Calculated properties

| formula | space group | system | functional | frequency below which phonons contribute 50% of κ_L in 100 nm grains [cm^-1] | frequency below which phonons contribute 90% of κ_L in 100 nm grains [cm^-1] |
|---|---|---|---|---|---|
| Sr₃ZnCoO₆ | C2/c, No. 15 | evaluated at temperature T = 600 K | r²SCAN+U | 73 | 245 |
| GeSiON₂ | P2₁, No. 4 | evaluated at temperature T = 300 K | DFT (r2SCAN) | 125 | 244 |
| Ce₃FeAlS₇ | P6₃, No. 173 | evaluated at temperature T = 300 K | DFT (r2SCAN) | 42 | 133 |
| GdZnPO | R3̄m, No. 166 | evaluated at temperature T = 300 K | DFT (r2SCAN) | 78 | 137 |
| SrNb₂O₄ | Pbcm, No. 57 | evaluated at temperature T = 300 K | DFT (r2SCAN) | 172 | 303 |
| Bi2FeAlO6 | R3 | at 300 K | r²SCAN+U | 56 | 240 |
| melilite-type Dy₂Be₂GeO₇ | - | evaluated at temperature T = 300 K | DFT (r2SCAN) | 68 | 301 |
| Y₂AgAuO₄ | P6̄m2, No. 187 | evaluated at temperature T = 600 K | DFT (r2SCAN) | 79 | 228 |